DFT results

We ran r2SCAN with spin–orbit coupling on Ac2N2Te (space group C2/c) and found that its valence spin splitting is 0.00 meV, its valence spin splitting coefficient α is 0.00 eV Å, its conduction spin splitting is 0.00 meV and its conduction spin splitting coefficient α is 0.00 eV Å.
We ran r2SCAN with spin–orbit coupling on Ba3In2WO9 (space group P-3m1) and found that its valence spin splitting is 0.00 meV, its valence spin splitting coefficient α is 0.00 eV Å, its conduction spin splitting is 0.00 meV and its conduction spin splitting coefficient α is 0.00 eV Å.
When Zr(HPO4)2 (space group I4_1cd) is calculated with r2SCAN with spin–orbit coupling, the valence spin splitting is 0.00 meV and the conduction spin splitting is 0.00 meV.
We ran r2SCAN with spin–orbit coupling on Li6WP4 (space group P63mc) and found that its valence spin splitting is 0.00 meV and its conduction spin splitting is 0.00 meV.
We ran r2SCAN with spin–orbit coupling on Sr2CdZnO2S2 (space group P3m1) and found that its valence spin splitting is 0.00 meV and its conduction spin splitting is 0.00 meV.
When SrO2 (space group I4/mmm) is calculated with r2SCAN with spin–orbit coupling, the valence spin splitting is 0.00 meV, the valence spin splitting coefficient α is 0.00 eV Å, the conduction spin splitting is 0.00 meV and the conduction spin splitting coefficient α is 0.00 eV Å.
We ran r2SCAN with spin–orbit coupling on Cs2PbF8 (space group C2/m) and found that its valence spin splitting is 0.00 meV, its valence spin splitting coefficient α is 0.00 eV Å, its conduction spin splitting is 0.00 meV and its conduction spin splitting coefficient α is 0.00 eV Å.
We ran r2SCAN with spin–orbit coupling on (NH3OH)C3H2O2N9 (space group P1) and found that its valence spin splitting is 0.00 meV and its conduction spin splitting is 0.00 meV.
We ran r2SCAN with spin–orbit coupling on Cs2Zn3O4 (space group Ibam) and found that its valence spin splitting is 0.00 meV, its valence spin splitting coefficient α is 0.00 eV Å, its conduction spin splitting is 0.00 meV and its conduction spin splitting coefficient α is 0.00 eV Å.
We ran r2SCAN with spin–orbit coupling on Na2CeMgSe4 (space group P2/m) and found that its valence spin splitting is 0.00 meV, its valence spin splitting coefficient α is 0.00 eV Å, its conduction spin splitting is 0.00 meV and its conduction spin splitting coefficient α is 0.00 eV Å.
We ran r2SCAN with spin–orbit coupling on K3Sr3AlP4 (space group P63mc) and found that its valence spin splitting is 0.00 meV, its valence spin splitting coefficient α is 0.06 eV Å and its conduction spin splitting is 0.00 meV.
We ran r2SCAN with spin–orbit coupling on KC6HO4Cl2·2H2O (space group P2_1/c) and found that its valence spin splitting is 0.00 meV, its valence spin splitting coefficient α is 0.00 eV Å, its conduction spin splitting is 0.00 meV and its conduction spin splitting coefficient α is 0.00 eV Å.
We ran r2SCAN with spin–orbit coupling on Cs2CeSnS4 (space group P2/m) and found that its valence spin splitting is 0.00 meV, its valence spin splitting coefficient α is 0.00 eV Å, its conduction spin splitting is 0.00 meV and its conduction spin splitting coefficient α is 0.00 eV Å.
We ran r2SCAN with spin–orbit coupling on Rb2HAsO4·6H2O (space group Cc) and found that its valence spin splitting is 0.00 meV and its conduction spin splitting is 0.00 meV.
We ran r2SCAN with spin–orbit coupling on BSeS (space group P-1) and found that its valence spin splitting is 0.00 meV, its valence spin splitting coefficient α is 0.00 eV Å, its conduction spin splitting is 0.00 meV and its conduction spin splitting coefficient α is 0.00 eV Å.
When Tl2PbMo2O8 (space group R-3m) is calculated with r2SCAN with spin–orbit coupling, the valence spin splitting is 0.00 meV, the valence spin splitting coefficient α is 0.00 eV Å, the conduction spin splitting is 0.00 meV and the conduction spin splitting coefficient α is 0.00 eV Å.
When Sr4TeS3 (space group R-3m) is calculated with r2SCAN with spin–orbit coupling, the valence spin splitting is 0.00 meV, the valence spin splitting coefficient α is 0.00 eV Å, the conduction spin splitting is 0.00 meV and the conduction spin splitting coefficient α is 0.00 eV Å.
We ran r2SCAN with spin–orbit coupling on ScIn4Cl7 (space group C2/m) and found that its valence spin splitting is 0.00 meV, its valence spin splitting coefficient α is 0.00 eV Å, its conduction spin splitting is 0.00 meV and its conduction spin splitting coefficient α is 0.00 eV Å.
When Ca2InO3F (space group P4/nmm) is calculated with r2SCAN with spin–orbit coupling, the valence spin splitting is 0.00 meV, the valence spin splitting coefficient α is 0.00 eV Å, the conduction spin splitting is 0.00 meV and the conduction spin splitting coefficient α is 0.00 eV Å.
When C8H7NS (space group P2_1) is calculated with r2SCAN with spin–orbit coupling, the valence spin splitting is 0.00 meV and the conduction spin splitting is 0.00 meV.
When Ba2SrF6 (space group Immm) is calculated with r2SCAN with spin–orbit coupling, the valence spin splitting is 0.00 meV, the valence spin splitting coefficient α is 0.00 eV Å, the conduction spin splitting is 0.00 meV and the conduction spin splitting coefficient α is 0.00 eV Å.
When NbSe2Cl2 (space group P-1) is calculated with r2SCAN with spin–orbit coupling, the valence spin splitting is 0.00 meV, the valence spin splitting coefficient α is 0.00 eV Å, the conduction spin splitting is 0.00 meV and the conduction spin splitting coefficient α is 0.00 eV Å.
We ran r2SCAN with spin–orbit coupling on Rb3NaCu2P2 (space group Pm) and found that its valence spin splitting is 4 meV, its conduction spin splitting is 0.00 meV and its conduction spin splitting coefficient α is 0.07 eV Å.
We ran r2SCAN with spin–orbit coupling on CaMgTi2O6 (space group C2/c) and found that its valence spin splitting is 0.00 meV, its valence spin splitting coefficient α is 0.00 eV Å, its conduction spin splitting is 0.00 meV and its conduction spin splitting coefficient α is 0.00 eV Å.
We ran r2SCAN with spin–orbit coupling on C4H4CdN4O6 (space group P2_1/c) and found that its valence spin splitting is 0.00 meV, its valence spin splitting coefficient α is 0.00 eV Å, its conduction spin splitting is 0.00 meV and its conduction spin splitting coefficient α is 0.00 eV Å.
We ran r2SCAN with spin–orbit coupling on Rb4U5O16Cl2 (space group P2_1/c) and found that its valence spin splitting is 0.00 meV, its valence spin splitting coefficient α is 0.00 eV Å, its conduction spin splitting is 0.00 meV and its conduction spin splitting coefficient α is 0.00 eV Å.
We ran r2SCAN with spin–orbit coupling on C13H12ClNO3S (space group P-1) and found that its valence spin splitting is 0.00 meV, its valence spin splitting coefficient α is 0.00 eV Å, its conduction spin splitting is 0.00 meV and its conduction spin splitting coefficient α is 0.00 eV Å.
We ran r2SCAN with spin–orbit coupling on C8H20AuF6N4P (space group C2/m) and found that its valence spin splitting is 0.00 meV, its valence spin splitting coefficient α is 0.00 eV Å, its conduction spin splitting is 0.00 meV and its conduction spin splitting coefficient α is 0.00 eV Å.
When reidite (ZrSiO4) is calculated with r2SCAN with spin–orbit coupling, the valence spin splitting is 0.00 meV, the valence spin splitting coefficient α is 0.00 eV Å, the conduction spin splitting is 0.00 meV and the conduction spin splitting coefficient α is 0.00 eV Å.
We ran r2SCAN with spin–orbit coupling on Cs2TiSe2S (space group P-1) and found that its valence spin splitting is 0.00 meV, its valence spin splitting coefficient α is 0.00 eV Å, its conduction spin splitting is 0.00 meV and its conduction spin splitting coefficient α is 0.00 eV Å.
We ran r2SCAN with spin–orbit coupling on SrAs2O6 (space group C2/c) and found that its valence spin splitting is 0.00 meV, its valence spin splitting coefficient α is 0.00 eV Å, its conduction spin splitting is 0.00 meV and its conduction spin splitting coefficient α is 0.00 eV Å.
We ran r2SCAN with spin–orbit coupling on RaSrP6 (space group Cm) and found that its valence spin splitting is 7 meV, its conduction spin splitting is 0.00 meV and its conduction spin splitting coefficient α is 0.07 eV Å.